Computed values

Q: What does DFT-PBEsol give for BaLaGa$_4$ [P6/mmm, no. 191] (remark: without LO-TO splitting)?
A: The highest Γ-point phonon frequency is 227 1/cm.

Q: What does PBEsol+DMFT give for a Cd dopant on a vanadium site ($\mathrm{Cd_{V}}$) (site 1 of 3) in pentavanadium octasulfide (V$_5$S$_8$) [C2/m, no. 12] (on 1 of 10 sublattice sites)?
A: The largest long-lived d-shell local moment in the paramagnetic state is 1.979 Bohr magnetons and the maximum instantaneous local moment of a d shell is 2.414 Bohr magnetons.

Q: What does r²SCAN+rVV10 give for the (0001) surface of Mg2Ga4O2S5Cl2 [P-3m1]?
A: The surface semilocal IP is 8.58 eV and the surface χ (semilocal DFT) is 7.51 eV.

Q: What does PET-OMat-S (machine-learned potential) give for a Co dopant on a Ge site (CoGe) (site 1 of 2) in Ge$_3$Te$_4$ [R$\bar{3}$m, no. 166] (on 1 of 12 sublattice sites) (remark: doubtful: it includes the strain energy of another functional's geometry)?
A: The substitution energy is -0.7 eV.

Task: estimate the HSE06 with spin–orbit coupling result for positive charge carriers (holes) in barium disulfide (BaS$_2$) [C2/c, no. 15].
Answer: Seebeck coefficient α for a doping density of 1e+18/cm³ at 900 K 802 μV/K, Seebeck coefficient α for a doping density of 1e+19/cm³ at 900 K 604 μV/K, Seebeck coefficient α for a doping density of 1e+20/cm³ at 900 K 406 μV/K and Seebeck coefficient α for a doping density of 1e+21/cm³ at 900 K 212 μV/K

Task: estimate the DFT-r2SCAN result for SrCu$_2$GeSe$_4$ [Ama2, no. 40].
Answer: a-axis hole mass m$_h$,a 0.44 m₀, effective mass of holes in the c direction 3.0 m₀ and hole eff. mass (b direction) 3.9 m₀

Q: What does DFT-r2SCAN give for MnFeSi$_2$ [P4/mmm, no. 123] (remark: metallic, and in good metals electrons carry most of the heat)?
A: The B/G is 2.13, the compressional wave velocity is 7.83 km/s, the transverse sound velocity is 4.21 km/s, the Debye-averaged speed of sound is 4.70 km/s, the Debye temperature θ$_D$ is 641 K and the glass limit of κ$_{lat}$ is 1.9 W/m·K.

Q: What does r²SCAN+rVV10 give for CmHCl$_2$ [R3m, no. 160] (T = 300 K)?
A: The v$_{median}$ of heat carriers along the axis of smallest κ is 1.2 km/s and the median phonon lifetime (heat-carrying modes, minimum-κ direction) is 51 ps.

Task: estimate the DFT-r2SCAN result for Na$_3$Ca$_2$NpS$_6$ [C2/m, no. 12].
Answer: average net Bader charge per Na atom 0.87 e, average net Bader charge per Ca atom 1.51 e, average net Bader charge per Np atom 2.07 e and average net Bader charge per S atom -1.28 e

Q: What does r²SCAN+rVV10 give for La (111)/CoSi$_2$ (111) (remark: this method failed its lab check)?
A: The separation work is 3.78 J m⁻², the interfacial work of adhesion (bounded above by 2γ of the metal) is 1.70 J m⁻² and the angle of contact is 0 degrees.

Task: estimate the r²SCAN+rVV10 result for ordered GeS$_{0.25}$Se$_{0.75}$ [Pm, no. 6].
Answer: average electron effective mass 0.27 m₀

Q: What does DFT-r2SCAN give for Al4P2AsSb [P3m1]?
A: The orientationally averaged effective hole mass (harmonic average) is 0.289 m₀.

Task: estimate the DFT-r2SCAN result for D019 Mn$_3$Ge (T = 600 K).
Answer: third-order force as a percentage of the second-order force for classical thermal displacements 23, four-phonon scattering as a percentage of all scattering of heat-carrying phonons 21 and Wigner coherence term as a percentage of total κ$_L$ 13

Task: estimate the DFT-r2SCAN result for Sc$_6$Cu$_7$Zn$_{16}$ [Fm$\bar{3}$m, no. 225].
Answer: spectral reflectance R(λ) at 450 nm 50 %, spectral reflectance R(λ) at 550 nm 59 %, spectral reflectance R(λ) at 633 nm 59 % and spectral reflectance R(λ) at 650 nm 60 %

Q: What does r²SCAN+rVV10 give for a film of monoclinic SrAl$_4$O$_7$ (100) on rhombohedral Sb$_2$TeSe$_2$ (0001)?
A: The ideal work of separation (W$_{sep}$) is 0.31 J m⁻² and the minimum distance across the interface d$_{min}$ is 3.10 angstrom.

Task: estimate the DFT-HSE06 result for SrIrF$_6$ [C2/m, no. 12].
Answer: calculated smallest direct gap 2.16 eV